Within r²SCAN, a random alloy of Y3Ga0.5Al0.5C (Pm-3m) is found to have a mean Y–Ga NN distance of 3.44 Å and a mean Y–Al NN distance of 3.45 Å. Within r²SCAN, a random solid solution of CdSiAs1.786P0.214 (I-42d) is found to have a mean Cd–As NN distance of 2.65 Å, a mean Cd–P NN distance of 2.59 Å, a mean Si–As NN distance of 2.36 Å and a mean Si–P NN distance of 2.27 Å. Within r2SCAN+rVV10, a random solid solution of AgIn0.9Ga0.1Te2 (I-42d) is found to have a mean In–Te NN distance of 2.81 Å and a mean Ga–Te NN distance of 2.64 Å.